DFT results

r2SCAN meta-GGA gives YMnCu4 (#216) a volume of the unit cell (24 atoms) of 357.4 Å³.
PET-OMat-S (machine-learned potential) predicts that Nb3CN2 (Immm) has a volume of the unit cell (Z = 2) of 135.2 Å³ and a volume per atom of 11.27 Å³.
PBE+D3(BJ) gives NbMoS4 (#187) a volume of the unit cell of 107.5 Å³ and a number of formula units Z of 1.
DFT (PBEsol) gives tantalum phosphide (#109) a volume of the unit cell of 123.7 Å³ and a number of atoms in the cell of 8.
r2SCAN meta-GGA predicts that HfCoH3 (Cmcm) has a volume of the unit cell of 154.2 Å³ and a number of formula units Z of 4.
DFT-LDA gives InBN2 (#187) a volume of the unit cell of 65.57 Å³ and a number of atoms in the cell of 4.
rev-vdW-DF2 gives CrSb3Se8 (#166) a volume of the unit cell (hexagonal axes, 36 atoms) of 914.3 Å³.
r2SCAN meta-GGA predicts that RbNaCd2P2 (P4mm) has a volume of the unit cell of 156.9 Å³, a number of formula units Z of 1 and a volume per atom of 26.16 Å³.
MACE-MPA-0 (machine-learned potential) gives orthorhombic PtSi (Pnma) a volume of the unit cell of 121.4 Å³, a number of atoms in the cell of 8 and a volume per atom of 15.18 Å³.
GFN1-xTB (tight binding) predicts that Al5In3P6As2 (C2) has a volume of the unit cell of 738.2 Å³ and a number of formula units Z of 2.
DFT (PBEsol) predicts that Ta2Ga3 (P4/m) has a volume of the unit cell (Z = 2) of 158.6 Å³ and a volume per atom of 15.86 Å³.
SevenNet-l3i5 (machine-learned potential) gives tetragonal strontium titanium oxide (#140) a volume of the unit cell of 245.0 Å³ and a number of atoms in the cell of 20.